Computed values

| crystal | symmetry | method | result | measured |
|---|---|---|---|---|
| tetragonal SnGeVO6 | P4_2nm, No. 102 | r2SCAN+U | constant-volume heat capacity at 50 K 12.6 J/(mol K); constant-volume heat capacity at 100 K 49.5 J/(mol K); constant-volume heat capacity at 200 K 118.8 J/(mol K); constant-volume heat capacity at 298 K 160.2 J/(mol K); constant-volume heat capacity at 600 K 204.3 J/(mol K); constant-volume heat capacity at 1000 K 216.9 J/(mol K) | - |
| rhombohedral magnesium indium gallium oxide Mg3InGaO6 | R3m, No. 160 | r2SCAN | constant-volume heat capacity at 50 K 20 J/(mol K); constant-volume heat capacity at 100 K 66 J/(mol K); constant-volume heat capacity at 200 K 154 J/(mol K); constant-volume heat capacity at 298 K 205 J/(mol K); constant-volume heat capacity at 600 K 253 J/(mol K); constant-volume heat capacity at 1000 K 266 J/(mol K) | - |
| trigonal Ca2(CN2)F2 | P-3m1, No. 164 | a learned potential, harmonic, on a structure that the potential relaxed and DFT didn't | first phononic band gap edge ratio from a machine-learned interatomic potential (upper/lower, 1 when there is no gap) 1.49; zero-point energy from a machine-learned potential 80.0 meV atom⁻¹; MLIP vibrational entropy S_vib at 298 K 135.1 J/(mol K) | - |
| tetragonal magnesium rhodium nickel carbide MgRhNi2C | P4/mmm, No. 123 | PBEsol+DMFT | γel 9.890 mJ/(mol K²) | - |
| rhombohedral iridium sulfide Ir3S8 | R-3, No. 148 | r2SCAN | lowest zone-centre optic mode frequency (negative when imaginary) 105.3 cm-1; coefficient of linear expansion at room temperature averaged over the three principal axes 5.789 10⁻⁶/K; Grüneisen parameter at room temperature 1.007; isobaric heat capacity at room temperature 238.1 J/(mol K); absolute entropy at 298.15 K 257.3 J/(mol K) | - |
| orthorhombic francium mercury fluoride FrHg2F7 | Cmmm, No. 65 | r2SCAN+rVV10 | ΔE_hull 29 meV atom⁻¹; density of states at the Fermi energy 0.24 per eV per atom; Sommerfeld constant without mass enhancement 5.7 mJ/(mol K²); volumetric mass density 6.93 g/cm^3; SOC-corrected formation energy -1.672 eV atom⁻¹ | - |
| tetragonal yttrium aluminum phosphide Y12Al7P | I4/mcm, No. 140 | r2SCAN | ΔE_hull 3 meV atom⁻¹; E_coh 4.43 eV atom⁻¹; density of states at the Fermi energy 0.47 per eV per atom; Sommerfeld constant without mass enhancement 22.2 mJ/(mol K²); volumetric mass density 4.13 g/cm^3 | - |
| tetragonal SrPd2GeAs | I4mm, No. 107 | r2SCAN | ΔE_hull 29 meV atom⁻¹; E_coh 4.15 eV atom⁻¹; density of states at the Fermi energy 0.44 per eV per atom; Sommerfeld constant without mass enhancement 5.20 mJ/(mol K²); volumetric mass density 7.52 g/cm^3 | - |
| orthorhombic yttrium vanadium boride YVB4 | Pbam, No. 55 | r2SCAN | ΔE_hull 0.0 meV atom⁻¹; E_coh 6.36 eV atom⁻¹; density of states at the Fermi energy 0.18 per eV per atom; Sommerfeld constant without mass enhancement 2.46 mJ/(mol K²); volumetric mass density 5.07 g/cm^3 | - |
| Ba12RhPd6 | R-3 | r2SCAN | ΔE_hull 40 meV atom⁻¹; E_coh 3.28 eV atom⁻¹; density of states at the Fermi energy 0.70 per eV per atom; Sommerfeld constant without mass enhancement 31.3 mJ/(mol K²); volumetric mass density 5.22 g/cm^3 | - |
| orthorhombic CoSbS | Pbca, No. 61 | r2SCAN | S_vib(50 K) 4.2 J/(mol K); S_vib(100 K) 19.2 J/(mol K); S_vib(200 K) 51.9 J/(mol K); S_vib(298 K) 77.4 J/(mol K); S_vib(600 K) 126.6 J/(mol K); S_vib(1000 K) 164.1 J/(mol K) | - |
| RhAl3 | P63/mmc | PBEsol+DMFT | γel 1.692 mJ/(mol K²) | - |
| tetragonal barium zinc gallium germanide Ba2ZnGa4Ge3 | P-4m2, No. 115 | r2SCAN | ΔE_hull 70 meV atom⁻¹; E_coh 3.27 eV atom⁻¹; density of states at the Fermi energy 0.26 per eV per atom; Sommerfeld constant without mass enhancement 6.2 mJ/(mol K²); volumetric mass density 6.14 g/cm^3 | - |
| tetragonal Zr-Pd-Cu compound Zr2PdCu2 | P4/mbm, No. 127 | r2SCAN | ΔE_hull 64 meV atom⁻¹; E_coh 4.97 eV atom⁻¹; density of states at the Fermi energy 0.83 per eV per atom; Sommerfeld constant without mass enhancement 9.75 mJ/(mol K²); volumetric mass density 8.27 g/cm^3 | - |
| monoclinic Co-Pd-Ni compound Co2Pd4Ni5 | C2/m, No. 12 | PBEsol+DMFT | γel 308.9 mJ/(mol K²) | - |
| cubic aluminum chromium sulfide AlCr4S8 | F-43m, No. 216 | r2SCAN | S_vib(50 K) 30 J/(mol K); S_vib(100 K) 92 J/(mol K); S_vib(200 K) 229 J/(mol K); S_vib(298 K) 335 J/(mol K); S_vib(600 K) 547 J/(mol K); S_vib(1000 K) 710 J/(mol K) | - |
| cubic potassium cerium protactinium oxide K4CePa3O12 | Im-3m, No. 229 | r2SCAN | ΔE_hull 49 meV atom⁻¹; E_coh 6.19 eV atom⁻¹; density of states at the Fermi energy 0.41 per eV per atom; Sommerfeld constant without mass enhancement 19.2 mJ/(mol K²); volumetric mass density 5.92 g/cm^3; SOC-corrected formation energy -3.195 eV atom⁻¹ | - |
| cubic lanthanum yttrium oxide LaY3O6 | Ia-3, No. 206 | r2SCAN | S_vib(50 K) 12 J/(mol K); S_vib(100 K) 50 J/(mol K); S_vib(200 K) 140 J/(mol K); S_vib(298 K) 215 J/(mol K); S_vib(600 K) 372 J/(mol K); S_vib(1000 K) 495 J/(mol K) | - |
| tetragonal strontium chromium fluoride SrCrF4 | I4/mcm, No. 140 | r2SCAN+U | S_vib(50 K) 13.2 J/(mol K); S_vib(100 K) 46.8 J/(mol K); S_vib(200 K) 111.0 J/(mol K); S_vib(298 K) 160.2 J/(mol K); S_vib(600 K) 257.4 J/(mol K); S_vib(1000 K) 331.8 J/(mol K) | - |
| tetragonal gadolinium molybdenum oxide Gd2MoO6 | I4_1/acd, No. 142 | r2SCAN | constant-volume heat capacity at 50 K 36.0 J/(mol K); constant-volume heat capacity at 100 K 82.8 J/(mol K); constant-volume heat capacity at 200 K 142.2 J/(mol K); constant-volume heat capacity at 298 K 173.7 J/(mol K); constant-volume heat capacity at 600 K 207.9 J/(mol K); constant-volume heat capacity at 1000 K 217.8 J/(mol K) | - |
| orthorhombic Pd-Sn compound Pd4Sn | Fdd2, No. 43 | PBEsol+DMFT | γel 4.705 mJ/(mol K²) | - |
| Cs4SnBr6 | R-3c | r2SCAN+rVV10 | S_vib(50 K) 162 J/(mol K); S_vib(100 K) 320 J/(mol K); S_vib(200 K) 500 J/(mol K); S_vib(298 K) 608 J/(mol K); S_vib(600 K) 800 J/(mol K); S_vib(1000 K) 939 J/(mol K) | - |
| tetragonal Mn-Fe-Ni compound MnFe2Ni | I4/mmm, No. 139 | r2SCAN | ΔE_hull 146 meV atom⁻¹; E_coh 4.30 eV atom⁻¹; density of states at the Fermi energy 0.64 per eV per atom; Sommerfeld constant without mass enhancement 6.04 mJ/(mol K²); volumetric mass density 7.96 g/cm^3 | - |
| hexagonal ordered Zr2In0.5Al0.5C | P-6m2, No. 187 | r2SCAN | ΔE_hull 36 meV atom⁻¹; E_coh 6.28 eV atom⁻¹; density of states at the Fermi energy 0.28 per eV per atom; Sommerfeld constant without mass enhancement 2.60 mJ/(mol K²); volumetric mass density 6.16 g/cm^3 | - |
| DyCoAl2 | Cmcm | PBEsol+DMFT | γel 6.632 mJ/(mol K²) | - |
| Y3InC | Pm-3m | PBEsol | lowest zone-centre optic mode frequency (negative when imaginary) 101.9 cm-1; isobaric heat capacity at room temperature 114.95 J/(mol K); absolute entropy at 298.15 K 169.10 J/(mol K) | - |
| orthorhombic zirconium aluminum carbide Zr3AlC | Cmcm, No. 63 | r2SCAN | constant-volume heat capacity at 50 K 20.0 J/(mol K); constant-volume heat capacity at 100 K 57.5 J/(mol K); constant-volume heat capacity at 200 K 93.5 J/(mol K); constant-volume heat capacity at 298 K 108.0 J/(mol K); constant-volume heat capacity at 600 K 120.0 J/(mol K); constant-volume heat capacity at 1000 K 123.0 J/(mol K) | - |
| rhombohedral Rb2CaP2O6 | R-3m, No. 166 | r2SCAN | S_vib(50 K) 29 J/(mol K); S_vib(100 K) 85 J/(mol K); S_vib(200 K) 183 J/(mol K); S_vib(298 K) 257 J/(mol K); S_vib(600 K) 415 J/(mol K); S_vib(1000 K) 544 J/(mol K) | - |
| BaCaMgSbAs | Cmc21 | r2SCAN+rVV10 | S_vib(50 K) 26.5 J/(mol K); S_vib(100 K) 74.5 J/(mol K); S_vib(200 K) 145.5 J/(mol K); S_vib(298 K) 192.0 J/(mol K); S_vib(600 K) 277.0 J/(mol K); S_vib(1000 K) 340.0 J/(mol K) | - |
| anti-Ruddlesden-Popper Ca4Sb2O | - | r2SCAN+rVV10 | constant-volume heat capacity at 50 K 51.8 J/(mol K); constant-volume heat capacity at 100 K 109.2 J/(mol K); constant-volume heat capacity at 200 K 150.5 J/(mol K); constant-volume heat capacity at 298 K 162.4 J/(mol K); constant-volume heat capacity at 600 K 171.5 J/(mol K); constant-volume heat capacity at 1000 K 173.6 J/(mol K) | - |
| GeS2 | Ibam | r2SCAN+rVV10, harmonic | upper bound over lower bound of the lowest forbidden phonon frequency range (DFT-r2SCAN, 1 if there is none) 1.18; zero-point energy EZP from r2SCAN phonons 43.5 meV atom⁻¹; vibrational entropy S_vib at 298 K (r2SCAN) 91.2 J/(mol K) | GeS2 (phase not stated): standard entropy = 87.4 J/(mol K) (298 K) |
| orthorhombic gallium aluminum phosphide GaAl2P3 | C222, No. 21 | PET-OMAD-S (machine-learned potential) | lowest zone-centre optic mode frequency (negative when imaginary) 98.40 cm-1; coefficient of linear expansion at room temperature averaged over the three principal axes 3.386 10⁻⁶/K; Grüneisen parameter at room temperature 0.480; isobaric heat capacity at room temperature 126.96 J/(mol K); absolute entropy at 298.15 K 139.92 J/(mol K) | - |